DFT results

* Ba2FeSbS5 (Pnma), (010) surface, ending in Ba over S: r²SCAN+rVV10 outer atoms move out from slab middle (Ba) -0.36 Å
* LiZn3Sc2S6 (No. 156): r²SCAN+rVV10 bulk modulus 74 GPa